Computed values

Q: What does PBEsol give for Cu₂CaGeS₄ [I4̄2m] (remark: doubtful)?
A: The static permittivity is 11.0.

Q: What does r2SCAN and r2SCAN+rVV10 give for Mg₃Ga₂Se₆ [R3]?
A: The static permittivity is 8.1.

Q: What does r2SCAN give for chalcopyrite zinc germanium phosphide [I4̄2d]?
A: The static permittivity is 12.2.
Experimentally, it has a static permittivity of 11.48 (chalcopyrite).

Task: estimate the PBEsol result for ordered MgTe₀.₂₅S₀.₅Se₀.₂₅ [Pmm2].
Answer: static permittivity 7.4

Q: What does r2SCAN and r2SCAN+rVV10 give for La₃PSe₆ [Cmc2₁]?
A: The static permittivity is 13.5.

Q: What does r2SCAN and r2SCAN+rVV10 give for SrPS4 [P-1]?
A: The static permittivity is 8.0.

Task: estimate the r2SCAN and HSE06 result for Sr₂Cu(PO₄)₂ [C2/m].
Answer: static permittivity 6.4

Task: estimate the r2SCAN and r2SCAN+rVV10 result for HgC₁₀N₂H₈Br₂ [Cmmm] (remark: has imaginary modes).
Answer: static permittivity 6.5